DFT results

crystal; space group; system; method; γ [mJ/(mol K²)]
Cr3N2; -; (0001) film, about 7 Å thick; PBEsol+DMFT; 17.445
Cu3RuTi2; Cmmm, orthorhombic; -; PBEsol+DMFT; 15.798
(110)-oriented Co2MgV surface; P4/mmm, tetragonal; slab thickness = 6.1 Å; PBEsol+DMFT; 14.756
AlCoNbNi; F-43m, cubic; -; PBEsol+DMFT; 18.424